First-principles data

| formula | space group | theory | remark | result |
|---|---|---|---|---|
| Ni$_{2}$GeSi | P2$_{1}$/m | r2SCAN | - | Cv (T = 50 K) 15.6 J/(mol K); Cv (T = 100 K) 48.4 J/(mol K); Cv (T = 200 K) 80.0 J/(mol K); Cv (T = 298 K) 89.6 J/(mol K); Cv (T = 600 K) 97.2 J/(mol K); Cv (T = 1000 K) 98.8 J/(mol K) |
| WMo4 | C2/m | r2SCAN | - | energy above the convex hull 3 meV per atom; cohesive energy of the solid 6.10 eV per atom; electronic DOS g(E$_{F}$) 0.52 per eV per atom; bare electronic specific heat coefficient γ 6.10 mJ/(mol K²); density ρ 12.01 g/cc; formation energy E$_{f}$ calculated with spin–orbit coupling (SOC) 0.005 eV per atom |
| Nd$_{2}$BiO$_{2}$ | I4/mmm | r2SCAN | 4f levels left out | energy above the convex hull 0.0 meV per atom; electronic DOS g(E$_{F}$) 0.14 per eV per atom; bare electronic specific heat coefficient γ 1.65 mJ/(mol K²); density ρ 7.83 g/cc; formation energy E$_{f}$ calculated with spin–orbit coupling (SOC) -2.818 eV per atom |
| La$_{11}$Mg$_{9}$Ni$_{4}$ | Cmmm | r2SCAN | - | energy above the convex hull 8 meV per atom; cohesive energy of the solid 3.40 eV per atom; electronic DOS g(E$_{F}$) 0.85 per eV per atom; bare electronic specific heat coefficient γ 48.0 mJ/(mol K²); density ρ 4.92 g/cc |
| Ta$_{2}$FeRh$_{9}$ | P4/mmm | r2SCAN | - | energy above the convex hull 11 meV per atom; cohesive energy of the solid 6.26 eV per atom; electronic DOS g(E$_{F}$) 0.61 per eV per atom; bare electronic specific heat coefficient γ 17.2 mJ/(mol K²); density ρ 13.16 g/cc; formation energy E$_{f}$ calculated with spin–orbit coupling (SOC) -0.461 eV per atom |
| Ti$_{5}$Pt$_{6}$Cu | Immm | r2SCAN | - | energy above the convex hull 41 meV per atom; cohesive energy of the solid 6.02 eV per atom; electronic DOS g(E$_{F}$) 0.55 per eV per atom; bare electronic specific heat coefficient γ 15.6 mJ/(mol K²); density ρ 13.58 g/cc; formation energy E$_{f}$ calculated with spin–orbit coupling (SOC) -0.892 eV per atom |
| Zr$_{2}$TiSe$_{3}$Te$_{3}$ | P3m1 | PBEsol+DMFT | - | electronic specific heat coefficient 5.670 mJ/(mol K²) |
| Ta$_{5}$NbTe$_{6}$ | P$\bar{6}$2m | PBEsol+DMFT | - | electronic specific heat coefficient 22.73 mJ/(mol K²) |